| crystal | space group | theory | result |
|---|---|---|---|
| In4AlPN4 | Imm2 | MS-PBEl | unit cell volume (Z = 2) 330.7 Å³ |
| NpTe2Br2 | C2/m | r2SCAN+rVV10 | conventional cell volume (Z = 4) 692.4 Å³ |
| Nb4Mo | I4/m | r2SCAN | unit cell volume (Z = 2) 174.8 Å³ |
| TiPtS4 | P2/m | r2SCAN+D3(BJ) | unit-cell volume 114.6 Å³; number of formula units Z 1 |